* hexagonal ZrMoP (P-62m): DFT-r2SCAN mean absorption cross section per unit volume of a small sphere in water at wavelengths from 700 to 1350 nm 3.6 μm² per μm³, mean absorption cross section per unit volume of a small sphere in water at wavelengths from 400 to 700 nm 7.4 μm² per μm³